{"compound": "Ba2FeScO5", "space_group": "P2_1/m, #11", "system": "at a temperature of 600 K", "method": "r2SCAN+U", "lattice thermal conductivity [W/(m K)]": 1.7, "isotopically pure lattice thermal conductivity [W/(m K)]": 1.7, "lattice thermal conductivity in 100 nm grains [W/(m K)]": 1.5, "lattice thermal diffusivity [mm²/s]": 0.66, "isochoric heat capacity [MJ/(m³ K)]": 2.54, "heat capacity weighted anharmonic linewidth percent of frequency": 7.8}
{"compound": "RuIrZn", "space_group": "I4mm, #107", "system": "recoil-free γ-ray resonance absorption by ruthenium-99", "method": "r2SCAN", "isomer shift against Ru metal (Ru) [mm/s]": -0.20, "quadrupole coupling (Ru) [mm/s]": -0.19, "field gradient Vzz (Ru) [×10²¹ V/m²]": -2.50, "field gradient's asymmetry (Ru)": 0.00}
{"compound": "Na2CeSb2Se6", "space_group": "C2/m", "method": "r2SCAN+rVV10", "energy above hull [meV/atom]": 50, "cohesive energy [eV/atom]": 3.60, "density [g/cm³]": 4.92, "formation energy with spin-orbit coupling [eV/atom]": -1.015}
{"compound": "KBaBiI6", "space_group": "P312", "method": "WC", "volume [Å³ per atom]": 49.5}